DFT results

Ti2MnIn [Cmmm] by BEEF-vdW → conventional cell volume (Z = 2) 130.4 Å³
Ti2Ag5 [I4/mmm] by EAM (force field) → conventional cell volume 244.2 Å³, number of atoms in the cell 14, volume per atom 17.44 Å³